Calculated properties

compound	space group	method	result
cubic CdF<sub>2</sub>	-	DFT (PBE)	volume of the conventional unit cell 164.7 Å³; number of atoms in the cell 12; volume per atom 13.73 Å³
zinc-blende InP	F-43m	DFT (PBEsol)	unit cell volume (8 atoms) 203.5 Å³
KBiTeS	P21/m	r²SCAN+rVV10	unit cell volume (8 atoms) 249.5 Å³; volume per atom 31.19 Å³
rhombohedral ordered Ga<sub>0.5</sub>AlIn<sub>0.5</sub>O<sub>3</sub>	R3	SevenNet-l3i5 (machine-learned potential)	cell volume V (hexagonal axes, 30 atoms) 303.0 Å³
orthorhombic C<sub>3</sub>HfNbTi	Imm2	AM05	unit-cell volume (12 atoms) 132.8 Å³
rhombohedral Sb<sub>2</sub>Te<sub>3</sub>	R-3m	vdW-DF3-opt2	unit cell volume (hexagonal axes) 488.0 Å³; number of formula units Z 3; volume per atom 32.53 Å³
monoclinic CGe<sub>2</sub>OS	Cc	DFT (PBE)	conventional cell volume (20 atoms) 365.6 Å³
hexagonal Ba<sub>2</sub>CoMnO<sub>6</sub>	P6<sub>3</sub>mc	r²SCAN+U	volume of the conventional unit cell (20 atoms) 252.0 Å³
Ag2AuSn	P3m1	DFT-LDA	cell volume V (4 atoms) 73.70 Å³
rhombohedral GaRe<sub>2</sub>Ta<sub>2</sub>	R-3m	r2SCAN meta-GGA	volume of the conventional unit cell (hexagonal axes) 237.9 Å³; number of formula units Z 3
orthorhombic As<sub>3</sub>PSi<sub>2</sub>Zn<sub>2</sub>	Fmm2	r2SCAN meta-GGA	unit cell volume 663.7 Å³; number of formula units Z 4
orthorhombic Cl<sub>4</sub>CsIRb<sub>4</sub>	Imm2	DFT (PBEsol)	unit-cell volume 779.8 Å³; number of formula units Z 2; volume per atom 38.99 Å³
wurtzite CdS	-	PBE+D3	cell volume (4 atoms) 102.5 Å³
tetragonal AuRu<sub>2</sub>Y<sub>3</sub>	P4/mmm	SG4	unit cell volume (6 atoms) 120.2 Å³
CdBr3	C2	DFT (PBEsol)	volume of the conventional unit cell 565.7 Å³; number of formula units Z 4
ZrNbCN	R3m	PET-OMat-S (machine-learned potential)	conventional cell volume (hexagonal axes) 142.5 Å³; number of atoms in the cell 12; volume per atom 11.87 Å³
trigonal MoReS<sub>2</sub>Te<sub>2</sub>	P3m1	r²SCAN+rVV10	unit cell volume (6 atoms) 126.9 Å³; volume per atom 21.14 Å³
rhombohedral N<sub>8</sub>Sn<sub>3</sub>Zr<sub>3</sub>	R3	DFT (PBE)	volume of the unit cell (hexagonal axes, 42 atoms) 666.9 Å³; volume per atom 15.88 Å³
BaLa2SnO6	P21/c	DFT (PBEsol)	cell volume V (Z = 2) 320.8 Å³
orthorhombic CrVO4	Cmcm	DFT (PBE)	volume of the conventional unit cell (24 atoms) 284.1 Å³
eta′-Cu<sub>6</sub>Sn<sub>5</sub>	-	OFR2	volume of the conventional unit cell (44 atoms) 766.0 Å³
Zr6Ni16Si7	Fm-3m	r2SCAN meta-GGA	volume of the unit cell (116 atoms) 1478 Å³; volume per atom 12.74 Å³
Ac4Mg3Cd5Al8	P-4m2	r2SCAN meta-GGA	cell volume V 491.8 Å³; number of formula units Z 1; volume per atom 24.59 Å³
tetragonal Ge<sub>3</sub>Ni<sub>12</sub>Ta	P4/mmm	DFT (PBEsol)	conventional cell volume (Z = 1) 179.0 Å³